DFT results

| Crystal | Symmetry | Case | Theory | Remark | Result |
|---|---|---|---|---|---|
| La2PbI2 | R-3m | +1% biaxial strain in the (001) plane, other dimensions held | r2SCAN+D3(BJ) | - | hole effective mass mh* harmonically averaged over directions 0.672 m₀; median energy of optical transitions 2.105 eV; strain energy 1.626 meV/atom; mean in-plane stress σ∥ (positive = tensile) 0.645 GPa |
| monoclinic SrTa2O6 | C2/m | (100) in-plane biaxial strain of +0.5% | GGA-PBEsol | - | hole effective mass mh* harmonically averaged over directions 1.183 m₀; strain energy 0.334 meV/atom; mean in-plane stress σ∥ (positive = tensile) 0.971 GPa |
| monoclinic Sr3NF3 | P2_1/m | - | PBEsol+D3 | doubtful | hole effective mass mh* harmonically averaged over directions 4.610 m₀ |
| trigonal SrSnV2O8 | P-3m1 | - | r²SCAN | doubtful | hole effective mass mh* harmonically averaged over directions 1.979 m₀ |
| KCd2F5 | Immm | - | GGA-PBEsol | doubtful | hole effective mass mh* harmonically averaged over directions 7.639 m₀ |
| Cd3Ga3Si2SbO14 | P321 | - | TASK | doubtful | hole effective mass mh* harmonically averaged over directions 3.558 m₀ |
| trigonal Hf2SiS6 | P-31m | - | r2SCAN+D3(BJ) | - | hole effective mass mh* harmonically averaged over directions 0.797 m₀; highest Γ-point phonon frequency of the simulation cell 396.9 cm-1; energy relative to the composition-weighted average of SiS2 and HfS2 in their P-3m1 forms 93.45 meV/atom |
| trigonal InSnCrF6 | P3 | - | rVV10 | doubtful | hole effective mass mh* harmonically averaged over directions 6.310 m₀ |
| trigonal MgCd2S3 | P3m1 | - | GLLB-SC | - | hole effective mass mh* harmonically averaged over directions 0.526 m₀ |
| monoclinic IrSbP | P2_1/c | (001) plane strained biaxially by +1.6%, remaining dimensions unchanged | GGA-PBEsol | - | hole effective mass mh* harmonically averaged over directions 0.430 m₀; strain energy 11.92 meV/atom; mean in-plane stress σ∥ (positive = tensile) 6.291 GPa |
| Pb6S2TeSe3 | Amm2 | - | TPSS | - | hole effective mass mh* harmonically averaged over directions 0.259 m₀ |
| rhombohedral COTe | R3m | at p = 2 GPa | optB88-vdW | - | hole effective mass mh* harmonically averaged over directions 1.125 m₀ |
| rhombohedral B3N2P | R32 | - | r2SCAN+rVV10 | - | hole effective mass mh* harmonically averaged over directions 0.855 m₀ |
| Sr2BiSbO6 | R-3 | at 8 GPa | GGA-PBEsol | - | hole effective mass mh* harmonically averaged over directions 1.130 m₀ |
| monoclinic Sr5CaO6 | C2/m | - | r²SCAN | - | hole effective mass mh* harmonically averaged over directions 0.900 m₀ |
| orthorhombic MgAsP | I2_12_12_1 | SL with (m, n) = (1, 1) | GGA-PBEsol | - | hole effective mass mh* harmonically averaged over directions 0.274 m₀; Voigt–Reuss–Hill shear modulus 18.49 GPa; E_Hill 48.40 GPa; highest Γ-point phonon frequency of the simulation cell 378.9 cm-1; νH 0.309; longitudinal acoustic velocity (polycrystalline average) 4.551 km s⁻¹ |
| monoclinic MgZnCd2Te4 | Cm | - | GGA-PBEsol | - | hole effective mass mh* harmonically averaged over directions 0.226 m₀; Voigt–Reuss–Hill shear modulus 15.09 GPa; E_Hill 40.39 GPa; highest Γ-point phonon frequency of the simulation cell 258.1 cm-1; energy relative to the composition-weighted average of MgCdTe2 and ZnCdTe2 in their Cm forms 5.405 meV/atom; νH 0.338 |
| PbGeBr4 | C2/m | - | r2SCAN+rVV10 | - | hole effective mass mh* harmonically averaged over directions 1.107 m₀; structural energy difference relative to the C2 form 10.22 meV/atom |
| Sb2SnTe4Se | P1 | - | r2SCAN+D3(BJ) | doubtful | hole effective mass mh* harmonically averaged over directions 0.369 m₀ |
| monoclinic Al2InB2As5 | Cm | - | LDA | doubtful: the gap is so narrow that the bands may be inverted | hole effective mass mh* harmonically averaged over directions 0.299 m₀ |
| orthorhombic B6NP5 | Pmm2 | (001) in-plane biaxial strain of +1.5% | GGA-PBEsol | - | hole effective mass mh* harmonically averaged over directions 0.296 m₀; median energy of optical transitions 6.025 eV; strain energy 5.794 meV/atom; mean in-plane stress σ∥ (positive = tensile) 5.867 GPa |
| trigonal AgGaP2Se6 | P-31c | - | r2SCAN+D3(BJ) | doubtful | hole effective mass mh* harmonically averaged over directions 0.935 m₀ |
| CsCl-type CaO | - | at p = 2 GPa | r²SCAN | - | hole effective mass mh* harmonically averaged over directions 0.733 m₀ |
| trigonal CsSnSbBr6 | P312 | - | vdW-DF-cx | - | hole effective mass mh* harmonically averaged over directions 3.379 m₀ |
| orthorhombic Al3AsSb2 | Imm2 | - | GGA-PBEsol | - | hole effective mass mh* harmonically averaged over directions 0.192 m₀; Voigt–Reuss–Hill shear modulus 31.61 GPa; E_Hill 80.44 GPa; νH 0.273; Vickers hardness (empirical model) 4.772 GPa |
| C4H11NO2Te | Pmn21 | - | rVV10 | - | hole effective mass mh* harmonically averaged over directions 1.397 m₀ |
| hexagonal Mg2Ga2O5 | P6_3/mmc | lattice fixed to that of Mg2In2O5 | SCAN | doubtful | hole effective mass mh* harmonically averaged over directions 3.974 m₀ |
| rhombohedral AgRhS2 | R-3m | - | GGA-PBEsol | - | hole effective mass mh* harmonically averaged over directions 0.878 m₀; Voigt–Reuss–Hill shear modulus 25.42 GPa; E_Hill 70.50 GPa; elastic constant C11 136.6 GPa; elastic constant C12 61.61 GPa |
| orthorhombic Y2ScInN4 | Pmm2 | - | TASK | doubtful | hole effective mass mh* harmonically averaged over directions 0.465 m₀ |
| triclinic SrCaTeO5 | P1 | - | r²SCAN | doubtful | hole effective mass mh* harmonically averaged over directions 3.329 m₀ |
| tetragonal NaTaF6 | P4_2/mcm | [001], [110] shear strain component = +4.5% | GGA-PBEsol | - | hole effective mass mh* harmonically averaged over directions 4.889 m₀; strain energy -0.016 meV/atom; tangential stress 0.031 GPa |
| rhombohedral ZnSc4As4S | R3m | - | r²SCAN | - | hole effective mass mh* harmonically averaged over directions 2.138 m₀ |